compound & symmetry & functional & unit cell volume (hexagonal axes) [Å³] & number of formula units Z \\
\hline
Bi$_2$Au$_3$K$_2$Cs & No. 166 & PET-OMAD-S (machine-learned potential) & 755.2 & 3 \\